When rhombohedral LaAuSTe (R-3m) is calculated with vdW-DF-C09, the average DOS within approximately ±0.2 eV of the Fermi level is 0.014 states/eV per atom.
We ran HSE06 on hexagonal ordered TaSe1.5S0.5 (P-6m2) and found that its largest magnitude of the magnetisation integrated over one Ta-centred atomic sphere is 0.47 μB.
When tetragonal K2RuClBr5 (I4mm) is calculated with HSE06, the formation energy from the elements is -1.2 eV per atom.
We ran r²SCAN on orthorhombic RhRuO4 (Cmmm) and found that its plasma frequency ωp is 1.92 eV, its RMS Fermi velocity is 2.58 ×10⁵ m/s, its ρ0 × λ is 40.2 ×10⁻¹⁶ Ω m², its minimum plasma energy ħω_p is 1.19 eV, its highest plasma frequency ωp in any direction is 2.77 eV and its best-axis ρλ is 25.3 ×10⁻¹⁶ Ω m².